[r2SCAN-L] V2Ni (Fmmm), +2% biaxial strain in the (010) plane: average volume per atom = 12.5 Å³/atom
[r2SCAN meta-GGA] MgLu2C2 (P-3m1, No. 164): ΔE_f = -0.18 eV per atom
[r2SCAN+rVV10 with HSE06 band edges] cubic Ag2O(110)/cubic LaAlO3(110) heterojunction: valence band offset ΔE_v (positive if lower in the substrate) = 1.44 eV, conduction band offset ΔE_c (positive if lower in the substrate) = -2.39 eV
[r2SCAN+rVV10] Ru2Te3Se (Pm, No. 6): stiffness matrix element C11 = 38.0 GPa, stiffness matrix element C12 = 29.5 GPa, stiffness matrix element C13 = 32.5 GPa, stiffness matrix element C22 = 166 GPa, stiffness matrix element C23 = 52.7 GPa, stiffness matrix element C33 = 158 GPa
[r2SCAN+rVV10] Tl2Zr2S5 (C2/c, No. 15): ΔE_f = -1.32 eV per atom
[r2SCAN meta-GGA] Sr2AuSn (P4/mmm, No. 123): modulus of elasticity in shear = 23.1 GPa, modulus of elasticity in tension = 58.0 GPa, negative ratio of transverse to axial strain = 0.26, mass per unit volume = 6.76 g/cm3, bulk modulus = 39.6 GPa, universal anisotropy factor A_U = 0.07
[r2SCAN+rVV10] Ba3Rh2Bi4 (C2/m): modulus of elasticity in shear = 19.2 GPa, modulus of elasticity in tension = 50.6 GPa, negative ratio of transverse to axial strain = 0.32, mass per unit volume = 8.56 g/cm3, bulk modulus = 45.1 GPa, universal anisotropy factor A_U = 1.5
[perturbation theory (r2SCAN)] Tl2Hg3Te4 (C2/c, No. 15): electronic dielectric constant supplied to AMSET = 13.1